tetragonal Ca2 Fe1 O6 Sn1 in P4/mmm, no. 123 | DFT (LDA) (remark: another spin order may be lower) | magnetic moment: 3.38 μB/formula unit